Calculated properties

Compound; Space group; Theory; Reflectance (450 nm) [%]; Reflectance (550 nm) [%]; Reflectance (633 nm) [%]; Reflectance (650 nm) [%]
Ti2TaSi2; P4/mbm, No. 127; r2SCAN; 46; 50; 50; 51
Ba3Pd8In; R3m, No. 160; r2SCAN; 49; 54; 56; 57
Au3In2Sb2; C2/m, No. 12; r2SCAN; 68; 67; 66; 66
Nb3MoCo2; Fmm2, No. 42; r2SCAN; 59; 61; 65; 65
Mg3Pd2In; P4/mmm, No. 123; r2SCAN; 69; 76; 80; 80
Y8As3PTe4; R-3m, No. 166; r2SCAN+rVV10; 30; 26; 23; 22
La5Ir3In2; I213, No. 199; r2SCAN; 49; 45; 43; 43
Ba2Pt5Si; I4mm, No. 107; r2SCAN; 47; 49; 52; 53